crystal; symmetry; functional; unit cell volume (Z = 2) [Å³]; volume per atom [Å³]
Mg3Al5; P63/mmc; DFT-r2SCAN; 313.8; 19.61